crystal; space group; theory; result
Cs2AgLuBr6; Fm-3m; r2SCAN+rVV10; "average Bader volume per Cs atom 39.5 Å3; average Bader volume per Ag atom 19.1 Å3; average Bader volume per Lu atom 13.8 Å3; average Bader volume per Br atom 37.8 Å3"
MgZrSb2; Imm2; r2SCAN+rVV10; "average Bader volume per Mg atom 6.7 Å3; average Bader volume per Zr atom 16.3 Å3; average Bader volume per Sb atom 39.9 Å3"
gamma-Fe2WO6; -; r2SCAN+U; "average Bader volume per Fe atom 7.6 Å3; average Bader volume per W atom 8.5 Å3; average Bader volume per O atom 11.9 Å3"
Sr2Ca6Mn8O23; Pmm2; r2SCAN+U; "average Bader volume per Sr atom 15.0 Å3; average Bader volume per Ca atom 11.4 Å3; average Bader volume per Mn atom 7.1 Å3; average Bader volume per O atom 11.8 Å3"
Ti4Pd4Au; I4/mmm; r2SCAN meta-GGA; "average Bader volume per Ti atom 11.8 Å3; average Bader volume per Pd atom 18.3 Å3; average Bader volume per Au atom 19.3 Å3"
ZrGa2Al; P4/mmm; r2SCAN meta-GGA; "average Bader volume per Zr atom 15.3 Å3; average Bader volume per Ga atom 19.0 Å3; average Bader volume per Al atom 14.7 Å3"
Sc12In3Ga; P4/mmm; r2SCAN meta-GGA; "average Bader volume per Sc atom 16.8 Å3; average Bader volume per In atom 40.1 Å3; average Bader volume per Ga atom 35.8 Å3"
Zr2PdN; Cmcm; r2SCAN meta-GGA; "average Bader volume per Zr atom 13.9 Å3; average Bader volume per Pd atom 21.6 Å3; average Bader volume per N atom 12.3 Å3"
MgNi2O4; I4_1/amd; r2SCAN+U; "average Bader volume per Mg atom 5.2 Å3; average Bader volume per Ni atom 7.5 Å3; average Bader volume per O atom 12.4 Å3"
Sr2AgAu6Al; C2/m; r2SCAN meta-GGA; "average Bader volume per Sr atom 20.3 Å3; average Bader volume per Ag atom 21.5 Å3; average Bader volume per Au atom 27.8 Å3; average Bader volume per Al atom 7.3 Å3"
Nb2MnFe; Fm-3m; r2SCAN meta-GGA; "average Bader volume per Nb atom 14.4 Å3; average Bader volume per Mn atom 14.5 Å3; average Bader volume per Fe atom 14.1 Å3"
Sc4Co3Pt; R-3m; r2SCAN meta-GGA; "average Bader volume per Sc atom 10.6 Å3; average Bader volume per Co atom 19.9 Å3; average Bader volume per Pt atom 27.2 Å3"
Au8SnSb2; P-1; r2SCAN meta-GGA; "average Bader volume per Au atom 21.1 Å3; average Bader volume per Sn atom 18.2 Å3; average Bader volume per Sb atom 21.3 Å3"
MoRu2; C2/m; r2SCAN meta-GGA; "average Bader volume per Mo atom 13.3 Å3; average Bader volume per Ru atom 14.7 Å3"
MgMnGe; P4/nmm; r2SCAN meta-GGA; "average Bader volume per Mg atom 6.7 Å3; average Bader volume per Mn atom 14.6 Å3; average Bader volume per Ge atom 31.4 Å3"
La3Ni2Pt2Ge4; Immm; r2SCAN meta-GGA; "average Bader volume per La atom 21.2 Å3; average Bader volume per Ni atom 14.6 Å3; average Bader volume per Pt atom 26.1 Å3; average Bader volume per Ge atom 19.6 Å3"
PdAu6; P4/mmm; r2SCAN meta-GGA; "average Bader volume per Pd atom 15.2 Å3; average Bader volume per Au atom 19.0 Å3"
Sc2Sn3; Fdd2; r2SCAN meta-GGA; "average Bader volume per Sc atom 13.1 Å3; average Bader volume per Sn atom 30.0 Å3"
Bi2CuMnS5; Cmc2_1; r2SCAN meta-GGA; "average Bader volume per Bi atom 23.6 Å3; average Bader volume per Cu atom 13.0 Å3; average Bader volume per Mn atom 10.6 Å3; average Bader volume per S atom 25.5 Å3"
Gd3TaO7; P-1; r2SCAN meta-GGA; "average Bader volume per Gd atom 14.6 Å3; average Bader volume per Ta atom 9.0 Å3; average Bader volume per O atom 14.1 Å3"
Ca3Mg3Zn2; P-62m; r2SCAN meta-GGA; "average Bader volume per Ca atom 16.4 Å3; average Bader volume per Mg atom 27.0 Å3; average Bader volume per Zn atom 42.5 Å3"
MnRhTiTe4; P1; r2SCAN meta-GGA; "average Bader volume per Mn atom 13.7 Å3; average Bader volume per Rh atom 17.9 Å3; average Bader volume per Ti atom 11.3 Å3; average Bader volume per Te atom 32.2 Å3"
BaN; Cmmm; r2SCAN+rVV10; "average Bader volume per Ba atom 36.2 Å3; average Bader volume per N atom 15.4 Å3"
Y4InGa12; Im-3m; r2SCAN meta-GGA; "average Bader volume per Y atom 16.4 Å3; average Bader volume per In atom 23.4 Å3; average Bader volume per Ga atom 20.5 Å3"
InGa2I3; I4/mmm; r2SCAN+rVV10; "average Bader volume per In atom 30.0 Å3; average Bader volume per Ga atom 25.4 Å3; average Bader volume per I atom 46.3 Å3"
InGa2Sn; Pmmn; r2SCAN meta-GGA; "average Bader volume per In atom 24.6 Å3; average Bader volume per Ga atom 20.3 Å3; average Bader volume per Sn atom 26.5 Å3"
Hf2Ir3Al; P6_3/mmc; r2SCAN meta-GGA; "average Bader volume per Hf atom 13.3 Å3; average Bader volume per Ir atom 22.0 Å3; average Bader volume per Al atom 5.1 Å3"
Ca3Au9Al2; Immm; r2SCAN meta-GGA; "average Bader volume per Ca atom 13.4 Å3; average Bader volume per Au atom 25.4 Å3; average Bader volume per Al atom 8.7 Å3"
HgGaBr; P3m1; r2SCAN+rVV10; "average Bader volume per Hg atom 31.6 Å3; average Bader volume per Ga atom 20.1 Å3; average Bader volume per Br atom 33.1 Å3"
K3InC12O12F18; P-3; r2SCAN meta-GGA; "average Bader volume per K atom 20.7 Å3; average Bader volume per In atom 11.9 Å3; average Bader volume per C atom 4.0 Å3; average Bader volume per O atom 17.4 Å3; average Bader volume per F atom 15.7 Å3"
SrAu9Zn2; I4_1/amd; r2SCAN meta-GGA; "average Bader volume per Sr atom 18.9 Å3; average Bader volume per Au atom 20.5 Å3; average Bader volume per Zn atom 11.7 Å3"
Co4Be3B; P4/mmm; r2SCAN meta-GGA; "average Bader volume per Co atom 13.3 Å3; average Bader volume per Be atom 1.8 Å3; average Bader volume per B atom 6.9 Å3"